Calculated properties

When Al₄Ga₂ZnY in P4/mmm is calculated with DFT (PBEsol), the unit-cell volume (8 atoms) is 146.5 Å³.
When Na₂BrI in Imma is calculated with HSEsol, the unit cell volume is 934.6 Å³, the number of formula units Z is 8 and the volume per atom is 29.20 Å³.
When AgPtRu in P4/nmm is calculated with r2SCAN meta-GGA, the unit cell volume (6 atoms) is 91.26 Å³.
We ran LDA+U on HfZnO₃ in R3̄ and found that its cell volume (hexagonal axes, Z = 6) is 330.9 Å³ and its volume per atom is 11.03 Å³.
We ran r2SCAN meta-GGA on Nb₂MnN₃ in Cmcm and found that its unit cell volume is 505.0 Å³ and its number of atoms in the cell is 48.
We ran HSE06 hybrid DFT on ScLaSe₃ in Pnma and found that its volume of the unit cell is 497.6 Å³ and its number of formula units Z is 4.
When Cd₂STe in P4/mmm is calculated with PET-OMat-S (machine-learned potential), the unit cell volume (4 atoms) is 100.5 Å³.
We ran r2SCAN meta-GGA on SnLu₃Se₂ in Immm and found that its unit-cell volume (Z = 2) is 294.6 Å³ and its volume per atom is 24.55 Å³.
When MoNi3Si5 in P3m1 is calculated with DFT (PBEsol), the volume of the unit cell is 119.9 Å³ and the number of atoms in the cell is 9.
We ran DFT (PBEsol) on zinc-blende GaP in F4̄3m and found that its unit-cell volume is 160.7 Å³, its number of formula units Z is 4 and its volume per atom is 20.09 Å³.
When CuO in P4₂/mmc is calculated with PET-OMAD-S (machine-learned potential), the conventional cell volume (Z = 2) is 42.68 Å³.
When B2 YRh in Pm-3m is calculated with PET-OMATPES (a learned potential that was trained on r²SCAN), at its own relaxed structure and not DFT's, the volume of the conventional unit cell is 39.96 Å³ and the number of atoms in the cell is 2.
When Ni₂Ru₄LuY₅ in I4/mmm is calculated with DFT (PBEsol), the conventional cell volume is 445.8 Å³ and the number of formula units Z is 2.
We ran r2SCAN meta-GGA on Ti₅Co₄Ta in P4/mmm (remark: doubtful: the cells may be in different spin or electronic states, so their differences needn't come from the stated change) and found that its volume of the unit cell is 138.0 Å³ and its number of formula units Z is 1.
We ran r2SCAN meta-GGA on ThV2O7·2H2O in P-1 and found that its unit-cell volume (32 atoms) is 378.9 Å³ and its volume per atom is 11.84 Å³.
When BiSCl in P3m1 is calculated with SevenNet-0+D3(BJ) (machine-learned potential), the unit cell volume (Z = 1) is 82.82 Å³.
We ran PET-OMat-S (machine-learned potential) on B20 RuGe and found that its unit-cell volume (8 atoms) is 117.0 Å³ and its volume per atom is 14.62 Å³.
When VScC₂ in P6̄m2 is calculated with DFT-LDA, the unit cell volume (Z = 1) is 40.64 Å³.
We ran rev-vdW-DF2 on ReTe₂ in P6₃/mmc and found that its cell volume is 156.3 Å³ and its number of atoms in the cell is 6.
We ran r²SCAN+U on Mn₁₀Tb₃Na₂₃O₃₆ in P1 and found that its unit cell volume (Z = 1) is 778.3 Å³ and its volume per atom is 10.81 Å³.
We ran r2SCAN meta-GGA on LaAuMn2 in R3m (remark: not the ground state) and found that its unit cell volume (hexagonal axes, Z = 3) is 281.8 Å³.
We ran r²SCAN0 on rock-salt MgO and found that its volume of the unit cell is 72.80 Å³ and its number of formula units Z is 4.
We ran r2SCAN meta-GGA on Ir₂CuTe₄ in Fd3̄m and found that its cell volume V (56 atoms) is 1354 Å³.
When Nb₂CN in I4₁/amd is calculated with r2SCAN meta-GGA, the unit-cell volume is 176.5 Å³, the number of formula units Z is 4 and the volume per atom is 11.03 Å³.
When SrMg2Sb2 in P-3m1 is calculated with r²SCAN+rVV10, the cell volume V (5 atoms) is 150.1 Å³.
When Al₂GaP₂Sb in Imm2 is calculated with DFT-LDA, the conventional cell volume (12 atoms) is 269.8 Å³.
We ran r2SCAN meta-GGA on SrCaTe2 in R-3m and found that its conventional cell volume (hexagonal axes) is 421.6 Å³, its number of formula units Z is 3 and its volume per atom is 35.13 Å³.
We ran r2SCAN meta-GGA on Ta2IrNi8 in C2/m and found that its cell volume is 264.3 Å³ and its number of atoms in the cell is 22.
When Li3LaPt2In2 in R-3m is calculated with r2SCAN meta-GGA, the volume of the unit cell (hexagonal axes, Z = 3) is 482.4 Å³ and the volume per atom is 20.10 Å³.
We ran r²SCAN+D3(BJ) on Pt₂SnSTe₃Se₂ in Cm and found that its unit cell volume is 450.0 Å³ and its number of atoms in the cell is 18.
When CuNi₅ in P6̄m2 is calculated with HSE06 hybrid DFT (remark: doubtful), the unit cell volume is 69.00 Å³ and the number of atoms in the cell is 6.
When CdPbCaO₂ICl in Cm is calculated with DFT (PBEsol), the unit cell volume is 315.3 Å³ and the number of atoms in the cell is 14.